* Ca₃Pd (Pnma, No. 62): r²SCAN maximum phonon frequency 209 cm^-1, average phonon wavenumber 120 cm^-1, Debye temperature from the first moment of the phonon density of states 230 K, width of the widest forbidden frequency range between phonon bands 0 cm^-1, ZPVE 22.3 meV per atom, specific heat at constant volume at 298 K 0.426 J/(g K)